monoclinic bismuth diselenide (BiSe2) [C2/m, no. 12], I replacing Se (ISe), Wyckoff 4i, x = 0.31, y = 0, z = 0.38, growth conditions giving the defect its lowest formation energy; r2SCAN+rVV10 with HSE06 band edges; formation energy with Fermi level in mid gap 1.06 eV
triclinic Cs4PoO4 [P-1, no. 2]; r2SCAN+SOC; valence spin splitting 0.00 meV; valence spin splitting coefficient α 0.00 eV Å; conduction spin splitting 0.00 meV; conduction spin splitting coefficient α 0.00 eV Å
monoclinic Rb2Cu3CrF12 [C2/m, no. 12]; r2SCAN+U; formation energy -2.41 eV per atom
orthorhombic LaPr2N3 [Immm, no. 71]; DFT-r2SCAN; hole mass (along b) 0.29 m_e; hole mass (along a) 0.37 m_e; hole mass (along c) 0.39 m_e
monoclinic BaAlO(BO3) [P21/c, no. 14]; DFT-r2SCAN; calculated band gap 5.45 eV
V5Cr4 [I4/mmm]; r2SCAN-L (remark: doubtful: it includes the strain energy of another functional's geometry); formation energy -0.04 eV per atom
cubic WMo3 [Fm-3m, no. 225]; DFT-r2SCAN; lattice constant a 6.310 Å; density 12.47 g/cm³; mean distance to the nearest neighbour 2.732 Å; shortest distance between two atoms 2.732 Å
trigonal Al2SnSi2O8 [P-3, no. 147]; DFT-r2SCAN; density 3.35 g/cm³; energy above competing phases 62 meV/atom; cohesive energy 6.09 eV/atom
rhombohedral InBiSe2 (11-20) [R3m, no. 160], 8.4 Å thick; LAK; surface ionization energy 4.78 eV
monoclinic Li4RuSiO6 [C2, no. 5]; DFT-r2SCAN; energy above hull 55 meV/atom; cohesive energy 5.03 eV/atom; density 4.17 g/cm³
tetragonal monobasic potassium phosphate (KH2PO4) [I-42d, no. 122]; DFT-r2SCAN; quadrupole coupling size (H) 0.033 MHz; highest NQR line (H) 0.026 MHz; field gradient Vzz (P) 0.54 ×10²¹ V/m²; field gradient's asymmetry (P) 0.00; field gradient Vzz (O) 9.10 ×10²¹ V/m²; field gradient's asymmetry (O) 0.57
monoclinic nickel(II) selenite (NiSeO3) [C2/m, no. 12]; DFT-HSE06; calculated band gap 4.10 eV